We ran DFT (r2SCAN) on BaNiSn3 (I4mm) and found that its volume of the conventional unit cell (Z = 2) is 256.3 Å³ and its volume per atom is 25.63 Å³.
We ran PBE+U on CaCr3Ni4O12 (Im-3) and found that its volume of the conventional unit cell (Z = 2) is 399.2 Å³ and its volume per atom is 9.980 Å³.
When Ge3Mn2Pd2SiSr2 (C2) is calculated with PET-OMat-S (machine-learned potential), the volume of the conventional unit cell is 375.2 Å³, the number of formula units Z is 2 and the volume per atom is 18.76 Å³.
When B2 LaMg is calculated with HSE06+D3, the volume of the conventional unit cell (Z = 1) is 58.30 Å³.
When BaSrCaFeO6 (F-43m) is calculated with OFR2, the volume of the conventional unit cell (40 atoms) is 533.4 Å³.
When BaBeO2 (R-3c) is calculated with DFT (r2SCAN), the volume of the conventional unit cell (hexagonal axes, Z = 18) is 1099 Å³ and the volume per atom is 15.27 Å³.
When AsBiOSr4 (I4mm) is calculated with SevenNet-l3i5 (machine-learned potential), the volume of the conventional unit cell is 429.5 Å³ and the number of formula units Z is 2.
We ran r²SCANh on BaBe2N2 (I4/mcm) and found that its volume of the conventional unit cell (Z = 4) is 267.4 Å³.
We ran DFT (r2SCAN) on C6Hf5Sc (C2/m) and found that its volume of the conventional unit cell (24 atoms) is 300.2 Å³ and its volume per atom is 12.51 Å³.
We ran HSE12 on Au4MgTi (Cmmm) and found that its volume of the conventional unit cell (Z = 2) is 202.9 Å³.
We ran PET-MAD-S 1.6 (machine-learned potential) on KZnScCl6 (C2) and found that its volume of the conventional unit cell is 498.9 Å³, its number of formula units Z is 2 and its volume per atom is 27.71 Å³.
When LaPt2Zn3 (P6/mmm) is calculated with r²SCAN+D3(BJ), the volume of the conventional unit cell (6 atoms) is 106.9 Å³ and the volume per atom is 17.81 Å³.
When AlLiS2 (I-42d) is calculated with hybrid DFT (HSE06), the volume of the conventional unit cell is 317.3 Å³ and the number of atoms in the cell is 16.
We ran DFT (PBEsol) on GeHf2N8Si3 (Pm) and found that its volume of the conventional unit cell is 176.5 Å³, its number of formula units Z is 1 and its volume per atom is 12.61 Å³.
We ran DFT (r2SCAN) on In2TeY2 (R-3m) and found that its volume of the conventional unit cell (hexagonal axes, Z = 3) is 460.4 Å³.
When CuLi6Pt2 (R-3m) is calculated with DFT (r2SCAN), the volume of the conventional unit cell (hexagonal axes, 27 atoms) is 358.8 Å³ and the volume per atom is 13.29 Å³.